HSE06 hybrid DFT predicts that silicon dicarbide (SiC2) (P42/mmc) has a calculated bandgap of 0.0 eV. HSE06 hybrid DFT gives Rb3Cd2SnF9 (P-3m1) a calculated bandgap of 3.3 eV. HSE06 hybrid DFT predicts that SrTe3O8 (C2/c) has a calculated bandgap of 3.9 eV. HSE06 hybrid DFT gives SrCaFeNbO6 (Cc) a calculated bandgap of 2.8 eV.